formula & space group & theory & remark & result \\
\hline
Pt$_{3}$Pd$_{3}$GeSi$_{2}$ & P$\bar{6}$2m, #189 & PET-OMAD-S (machine-learned potential) & - & unit cell volume 130.9 Å³; number of formula units Z 1; volume per atom 14.54 Å³ \\
ZrMoO4F2 & Pmmm & PET-OMAD-S (machine-learned potential) & - & unit cell volume (Z = 1) 125.7 Å³ \\
Bi$_{4}$O$_{3}$S$_{3}$ & P2/m, #10 & SevenNet-l3i5 (machine-learned potential) & - & unit cell volume 208.5 Å³; number of atoms in the cell 10; volume per atom 20.85 Å³ \\
orthorhombic SiSe2 & Ibam & revPBE & it relaxed far from the starting structure & unit cell volume (Z = 4) 690.1 Å³ \\